According to HSE, K3Ag3Sb2 (R-3m) has a computed least direct gap of 1.66 eV. At the r²SCAN level, CsMg4Sn2 (R-3m) shows an energy of formation of -0.22 eV per atom. According to the free ion's multiplets, neptunium diboride (P6/mmm) has a free f ion's effective moment at 300 K of 3.8 μB. According to r2SCAN+rVV10, CsRb2Ag3Sb2 (R-3m) has a net moment of 0.00 μB per atom. According to r²SCAN, YPtAl (Pnma) has a volume of 19.6 Å³ per atom. According to DD-r2SCANH with spin-orbit coupling, CsSrPS4 (Pnma) has an excess of the least direct gap over the band gap by DD-r2SCANH of 0.00 eV. According to r²SCAN, GeSb2O5 (Cmc21) has a volume of 14.4 Å³ per atom. According to PBE0, strontium hexafluorozirconate (Fm-3m) has a net moment of 0.00 μB per atom.